{"compound": "Ti₃Sn", "space_group": "No. 221", "method": "PBEsol+DMFT", "γ [mJ/(mol K²)]": 18.052}
{"compound": "MnFe₃CoNi", "space_group": "No. 99", "method": "PBEsol+DMFT", "γ [mJ/(mol K²)]": 67.14}
{"compound": "La₃FeGaS₇", "space_group": "No. 173", "method": "r²SCAN", "heat capacity at constant volume (50 K) [J/(mol K)]": 82, "heat capacity at constant volume (100 K) [J/(mol K)]": 175, "heat capacity at constant volume (200 K) [J/(mol K)]": 253, "heat capacity at constant volume (298 K) [J/(mol K)]": 277, "heat capacity at constant volume (600 K) [J/(mol K)]": 293, "heat capacity at constant volume (1000 K) [J/(mol K)]": 298}
{"compound": "FeMg₆Ge₂", "space_group": "No. 189", "system": "-3% biaxial strain in the (11-20) plane", "method": "PBEsol+DMFT", "γ [mJ/(mol K²)]": 106.74}
{"compound": "Ba₃Sb₂P", "space_group": "No. 189", "method": "r2SCAN+rVV10", "heat capacity at constant volume (50 K) [J/(mol K)]": 81.0, "heat capacity at constant volume (100 K) [J/(mol K)]": 122.4, "heat capacity at constant volume (200 K) [J/(mol K)]": 141.0, "heat capacity at constant volume (298 K) [J/(mol K)]": 145.8, "heat capacity at constant volume (600 K) [J/(mol K)]": 148.8, "heat capacity at constant volume (1000 K) [J/(mol K)]": 149.4}
{"compound": "La8GeAs5", "space_group": "I-4", "method": "r2SCAN+rVV10", "energy above hull (E_hull) [meV per atom]": 18, "E_coh [eV per atom]": 5.26, "DOS(EF) [per eV per atom]": 1.04, "band value of the electronic specific heat coefficient [mJ/(mol K²)]": 34.3, "crystallographic density Dx [g/cc]": 6.63}
{"compound": "Pt4Cu7", "space_group": "P-1", "method": "r²SCAN", "energy above hull (E_hull) [meV per atom]": 40, "E_coh [eV per atom]": 4.67, "DOS(EF) [per eV per atom]": 0.47, "band value of the electronic specific heat coefficient [mJ/(mol K²)]": 12.1, "crystallographic density Dx [g/cc]": 14.15, "energy of formation including the spin-orbit interaction [eV per atom]": -0.123}
{"compound": "V6MnRu5", "space_group": "Immm", "method": "r²SCAN", "energy above hull (E_hull) [meV per atom]": 59, "E_coh [eV per atom]": 5.52, "DOS(EF) [per eV per atom]": 0.94, "band value of the electronic specific heat coefficient [mJ/(mol K²)]": 26.5, "crystallographic density Dx [g/cc]": 9.00}
{"compound": "Y2Ir3Si", "space_group": "R-3m", "method": "r²SCAN", "energy above hull (E_hull) [meV per atom]": 22, "E_coh [eV per atom]": 6.72, "DOS(EF) [per eV per atom]": 0.56, "band value of the electronic specific heat coefficient [mJ/(mol K²)]": 7.98, "crystallographic density Dx [g/cc]": 12.49, "energy of formation including the spin-orbit interaction [eV per atom]": -0.997}
{"compound": "Ce3Re2N6", "space_group": "I4/mmm", "method": "r²SCAN", "energy above hull (E_hull) [meV per atom]": 53, "E_coh [eV per atom]": 6.22, "DOS(EF) [per eV per atom]": 1.00, "band value of the electronic specific heat coefficient [mJ/(mol K²)]": 25.9, "crystallographic density Dx [g/cc]": 9.95, "energy of formation including the spin-orbit interaction [eV per atom]": -1.148}
{"compound": "Mg₂Ti₂Ir₃", "space_group": "No. 166", "method": "r²SCAN", "energy above hull (E_hull) [meV per atom]": 78, "E_coh [eV per atom]": 5.57, "DOS(EF) [per eV per atom]": 0.56, "band value of the electronic specific heat coefficient [mJ/(mol K²)]": 9.31, "crystallographic density Dx [g/cc]": 10.24, "energy of formation including the spin-orbit interaction [eV per atom]": -0.684}
{"compound": "Ti2V2CN3", "space_group": "R-3m", "system": "(11-20) surface, 4.4 Å film", "method": "PBEsol+DMFT", "γ [mJ/(mol K²)]": 11.320}
{"compound": "Nb₂AuC", "space_group": "No. 63", "method": "PBEsol+DMFT", "γ [mJ/(mol K²)]": 5.652}
{"compound": "Cu₆Sn₅ in which Pd and Zn respectively replace 1 of 12 Cu and 4 of 10 Sn atoms", "method": "r²SCAN", "relative formation volume [%]": -0.915, "formation energy (E_form) [eV/atom]": -0.0550, "decomposition energy (compound minus competing phases) [eV/atom]": 0.060}
{"compound": "Al2CS", "space_group": "P-4m2", "method": "PBEsol", "lowest ω_opt(Γ) (< 0 if imaginary) [cm⁻¹]": 219.5, "mean coefficient of linear thermal expansion at T = 300 K [ppm/°C]": 4.282, "CTE perpendicular to c at 300 K [ppm/°C]": 2.919, "linear expansion coefficient α∥c at 300 K [ppm/°C]": 7.008, "thermodynamic Grüneisen parameter γth at 300 K": 0.750, "constant-pressure heat capacity at 300 K [J/(mol K)]": 74.08}
{"compound": "Pb₈Zn(BO₃)₆", "space_group": "No. 148", "method": "r²SCAN", "S_vib at 50 K [J/(mol K)]": 135, "S_vib at 100 K [J/(mol K)]": 317, "S_vib at 200 K [J/(mol K)]": 607, "S_vib at 298 K [J/(mol K)]": 822, "S_vib at 600 K [J/(mol K)]": 1280, "S_vib at 1000 K [J/(mol K)]": 1666}